Computed values

Compound	Symmetry	Functional	Result
hexagonal Nb₇Ge₃	P6₃/mmc	r2SCAN	magnetic moment per atom 0.0 Bohr magnetons per atom
orthorhombic iron sesquioxide (Fe₂O₃)	Pna2₁	r2SCAN+U shifted to the HSE06 gap	photon energy at which the direct absorption coefficient reaches 1 μm⁻¹ 3.45 eV; calculated offset of the absorption onset above the band gap 0.22 eV; photon energy at which the direct absorption coefficient reaches 10 μm⁻¹ 3.74 eV; α at 589 nm (direct transitions only) 0.00 per μm; η_max of an ideal 0.5 μm thick solar cell (direct transitions only) 1.5 %